First-principles data

| Crystal | Symmetry | Theory | Remark | Bulk/shear modulus ratio | Longitudinal speed of sound [km/s] | Transverse speed of sound [km/s] | Mean acoustic wave velocity [km/s] | Debye temperature [K] | Minimum lattice thermal conductivity [W/(m·K)] |
|---|---|---|---|---|---|---|---|---|---|
| Ba2CuO2I | P2_1/m, monoclinic | r2SCAN+rVV10 | - | 2.67 | 3.17 | 1.58 | 1.78 | 175 | 0.38 |
| PdAu2Sb4 | C2/m, monoclinic | r²SCAN | metallic, and in good metals electrons carry most of the heat | 3.62 | 3.40 | 1.53 | 1.72 | 179 | 0.44 |
| ZnRuSbO6 | P42nm | r²SCAN | - | 2.43 | 6.93 | 3.57 | 4.00 | 535 | 1.6 |
| YInTeS | R3m, rhombohedral | r2SCAN+rVV10 | - | 1.93 | 3.25 | 1.80 | 2.00 | 193 | 0.40 |